DFT results

AuPO<sub>4</sub> (space group C2/c, monoclinic) by PET-OMAD-S (machine-learned potential) (remark: doubtful: it relaxed to a cell whose proportions differ from the given one's by over 8%) => shear modulus (Hill average) 13.63 GPa, Young's modulus (Hill average) 35.19 GPa, Poisson's ratio (Hill average) 0.291, longitudinal speed of sound in a polycrystal 2.888 km/s, transverse speed of sound in a polycrystal 1.568 km/s, elastic Debye temperature 213.2 K
Zr<sub>5</sub>NbN<sub>6</sub> (space group P-6m2, hexagonal) by SevenNet-l3i5 (machine-learned potential) => shear modulus (Hill average) 128.0 GPa, Young's modulus (Hill average) 327.6 GPa, elastic constant C11 416.6 GPa, elastic constant C12 166.7 GPa, elastic constant C13 149.3 GPa, elastic constant C33 471.1 GPa
Fe<sub>6</sub>PtPd (space group Cm, monoclinic) by MACE-MPA-0 (machine-learned potential) => shear modulus (Hill average) 41.25 GPa, Young's modulus (Hill average) 113.5 GPa, highest zone-centre vibration of the computed cell 208.6 cm⁻¹, energy relative to the P4/mmm order -0.074 meV/atom, Poisson's ratio (Hill average) 0.376, longitudinal speed of sound in a polycrystal 4.523 km/s
Hg3S2Se (space group P63mc) by Stillinger-Weber (force field) => shear modulus (Hill average) 22.21 GPa, Young's modulus (Hill average) 59.56 GPa, elastic constant C11 93.91 GPa, elastic constant C12 49.16 GPa, elastic constant C13 44.28 GPa, elastic constant C33 97.91 GPa